Simulation summary

Task: estimate the r2SCAN result for Li₃Al₂ (space group R3̄m).
Answer: magnetization M 0.00 μB per atom

Q: What does PBEsol give for a Sc₄ZrAg₅(101) slab (space group P4/mmm) (9.9 Å film)?
A: The E_surf is 1.57 J m-2.

Task: estimate the r2SCAN result for CuIn₃P₂S₂ (space group P4̄m2).
Answer: shear modulus 29.8 GPa, Young's modulus 78.4 GPa, transverse contraction ratio 0.31, ρ 4.73 g/cm³, incompressibility K 70.1 GPa and universal anisotropy factor A_U 0.83

Task: estimate the r2SCAN+rVV10 result for Ba6Ge2I3Cl (space group C2/m).
Answer: heat of formation -1.50 eV per atom

Q: What does r2SCAN with HSE06 band edges give for an Er substitutional on Ti in baddeleyite TiO₂ (in the growth that favours it most)?
A: The formation energy in the +1 charge state with the Fermi level at the valence band maximum is 2.83 eV, the formation energy in the 0 charge state with the Fermi level at the valence band maximum is 3.04 eV and the formation energy in the -1 charge state with the Fermi level at the valence band maximum is 3.46 eV.

Q: What does r2SCAN+rVV10 give for Ba2BiInSe5 (space group Cmc21)?
A: The electron effective mass along a is 0.16 m0, the electron effective mass along the c axis is 0.28 m0 and the effective mass of electrons along the crystallographic b axis is 0.50 m0.

Q: What does r2SCAN+rVV10 give for NaGaGeTe₃ (space group Cmcm)?
A: The DOS(E_F) is 0.031 per eV per atom.

Task: estimate the r2SCAN result for YSc₄Al₂ (space group R3̄m).
Answer: yttrium electric field gradient (V_zz) 0.59 ×10²¹ V/m², EFG asymmetry parameter η at the Y site 0.00, aluminum electric field gradient (V_zz) 0.06 ×10²¹ V/m², EFG asymmetry parameter η at the Al site 0.00, unsigned quadrupole coupling constant (QCC) of Al 0.218 MHz and position of the highest-frequency peak in the aluminum NQR spectrum 0.066 MHz

Task: estimate the r2SCAN+rVV10 result for cubic AcH₂ (110) on orthorhombic CuTe (001).
Answer: ideal work of separation (W_sep) 1.10 J m-2, shortest interfacial contact distance 3.09 Å and contact potential difference Φ(film) − Φ(substrate) -2.76 eV

Q: What does r2SCAN give for Fe₃Pd₈ (space group C2/m)?
A: The unit-cell parameter a is 8.632 Å, the lattice parameter b is 3.799 Å, the c lattice constant is 10.01 Å, the ρ is 10.73 g/cm³, the mean NN distance is 2.677 Å and the interaxial angle β in the conventional cell is 106.0 degrees.

Q: What does r2SCAN give for MnRuZn₂ (space group I4/mmm)?
A: The magnetization M is 1.14 μB per atom.

Task: estimate the r2SCAN+rVV10 shifted to the HSE06 gap result for AuSbSe2 (space group R-3m).
Answer: refractive index perpendicular to the c axis at 589 nm 4.81 and n_c(589 nm) 5.13